First-principles data

Crystal & Space group & System & Method & Remark & Highest Γ-point phonon frequency [cm^-1] & observed \\
\hline
Hf$_{2}$NbCN$_{2}$ & P$\bar{3}$m1, No. 164 & - & DFT (PBEsol) & without LO-TO splitting & 647 & - \\
D022 TiAl3 & I4/mmm & at 9 GPa & DFT (PBEsol) & without LO-TO splitting & 386 & - \\
rocksalt thallium chloride & - & - & DFT (PBEsol) & without LO-TO splitting & 78 & TlCl (Pm-3m): zone-centre TO phonon 63 cm⁻¹ (infrared reflectivity oscillator fit) \\
alpha-magnesium antimonide & - & at 3 GPa & DFT-LDA & without LO-TO splitting & 265 & - \\
B1 lanthanum monosulfide & - & -2.4% biaxial strain in the (001) plane, other dimensions held & DFT (PBE) & without LO-TO splitting & 286 & - \\
Zn$_{2}$STe & R3m, No. 160 & -1.6% biaxial strain in the (0001) plane & PET-OMAD-S (machine-learned potential) & without LO-TO splitting & 301 & - \\
CaIn$_{2}$P$_{2}$ & P6$_{3}$/mmc, No. 194 & - & r²SCAN+rVV10 & without LO-TO splitting & 308 & - \\
Tl3YF6 & Fm-3m & - & hybrid DFT (HSE06) & without LO-TO splitting & 492 & - \\